{"formula": "Ti5B6", "sg": "Cmmm", "xc": "r2SCAN, at 300 K with vibrations", "r2SCAN volume at 300 K including vibrational effects [Å³/atom]": 10.11}